Calculations on orthorhombic SiSe2 with DFT (PBEsol) yield a conventional cell volume (Z = 4) of 343.2 Å³.